Simulation summary

Compound  Space group  Method  Result
NbRhNi  Amm2  MACE-MPA-0 (machine-learned potential)  unit cell volume 173.6 Å³; number of atoms in the cell 12; volume per atom 14.47 Å³
HfZrSbAs  P-3m1  mBEEF  unit cell volume 341.6 Å³; number of atoms in the cell 16
Pd2Ga  Pnma  r2SCAN+rVV10  conventional cell volume (12 atoms) 172.8 Å³
PtAu  P6$_3$/mmc  MS2  cell volume (Z = 2) 63.36 Å³
W$_6$Ta  P-1  GFN1-xTB (tight binding)  unit cell volume (Z = 1) 117.3 Å³
NaTlP$_2$O$_6$  C2/c  r²SCAN  conventional cell volume 596.4 Å³; number of atoms in the cell 40
Heusler Co$_2$MnSi  Fm-3m  DFT-LDA  volume of the conventional unit cell 167.6 Å³; number of formula units Z 4
La$_8$Bi$_2$AsP$_3$Te$_2$  C2/m  PET-OMAD-S (machine-learned potential)  unit cell volume 981.3 Å³; number of atoms in the cell 32
SnSi  Pmma  GGA-PBEsol  volume of the conventional unit cell 212.4 Å³; number of formula units Z 4
AlB2-type ZrB$_2$  -  GGA-PBEsol  cell volume V 30.27 Å³; number of atoms in the cell 3
CsN$_2$  I4/mmm  PET-OMAD-S (machine-learned potential)  unit-cell volume 152.4 Å³; number of formula units Z 2; volume per atom 25.39 Å³
TiVMnFe  P4mm  PET-OMAD-S (machine-learned potential)  unit cell volume 47.67 Å³; number of formula units Z 1; volume per atom 11.92 Å³